- IrSc₆Te₂ (space group #189): r2SCAN K 78 GPa
- Ta₂CaO₆ (space group #200): r2SCAN K 171 GPa